DFT results

Cr at infinite dilution in orthorhombic CrAg20Au15 (space group Pmm2) was studied in r²SCAN (remark: with the Cr on Ag), where its heat of solution of the dopant equals 0.23 eV, its heat of solution of the dopant at saturation equals 0.41 eV, its change of volume by one atom of the dopant equals -1.1 Å³ and its binding energy of the dopant with a vacancy equals 0.01 eV. zinc-blende aluminum antimonide (-3% strain applied along the [111] axis) was studied in PBEsol+D3(BJ), where its computed smallest direct gap equals 1.339 eV. When unstrained AlSb (zincblende, F-43m) is measured, the smallest direct gap is 2.22 eV (298 K, electroreflectance). orthorhombic ordered Sn0.375Si0.125Ge0.5 (space group Pmm2) (at a pressure of 6 GPa) was studied in GFN1-xTB (tight binding), where its volume equals 25.0 Å³ per atom. Zr6WPt (space group I4/mmm) was studied in HSE06, where its density of states within about 0.2 eV of the Fermi level equals 0.792 states/eV per atom. Within r²SCAN, tetragonal Ir5In2Sn5 (space group I4mm) is found to have a volume of 19.9 Å³ per atom. Within r²SCAN, rhombohedral Ag6SnF12 (space group R-3) is found to have a volume of 15.1 Å³ per atom. hexagonal ordered V2CSn0.5Ge0.5 (space group P-6m2) (periodic 1/1 multilayer) was studied in GGA-PBEsol, where its transverse speed of sound in a polycrystal equals 3.774 km/s and its elastic Debye temperature equals 541.4 K. Within r²SCAN, cubic YNbFe4 (space group F-43m) is found to have a site moments (Y) of -0.37 μB, a site moments (Nb) of -1.32 μB and a site moments (Fe) of 2.56 μB. P63/mmc CaIn2P2(10-10) on Pm-3m BaSnO3(110) was studied in r2SCAN+rVV10 with HSE06 band edges, where its valence offset (film less substrate) equals 3.31 eV and its conduction offset (film less substrate) equals 1.86 eV. monoclinic ordered Sr0.5Ca0.5In2SbAs (space group P21/m) was studied in HSE06+D3, where its computed band gap equals 0.17 eV. Within r²SCAN, monoclinic Li4(O2)9 (space group P21/c) is found to have a net magnetic moment of 0.32 μB per atom. monoclinic Sc2Te (space group C2/m) was studied in r2SCAN+rVV10, where its electrons per atom (filled shells, Sc 3d) equals 1.9, its band centre from the Fermi level (filled shells, Sc 3d) equals -1.41 eV, its electrons per atom (filled shells, Te 5s) equals 1.7, its band centre from the Fermi level (filled shells, Te 5s) equals -12.26 eV, its electrons per atom (filled shells, Te 5p) equals 4.6 and its band centre from the Fermi level (filled shells, Te 5p) equals -3.92 eV. orthorhombic Sr2Nb2O7 (strontium pyroniobate) (space group Cmcm) was studied in the RPA on formation and cohesion (on r2SCAN's orbitals), where its cohesive energy by the RPA equals 6.24 eV per atom and its formation energy by the RPA equals -3.13 eV per atom. PtV2S4Se2 (space group C2/m) was studied in vdW-DF-C09, where its computed band gap equals 0.00 eV. Within r2SCAN+U, EuAmZrTiO6 (space group F-43m) is found to have a computed whole band gap of the insulating spin of 3.52 eV. orthorhombic TiFe2Co2Au (space group Imm2) (ε_biax = +1% in the (001) plane) was studied in LDA (remark: doubtful), where its net magnetic moment equals 1.05 μB per atom.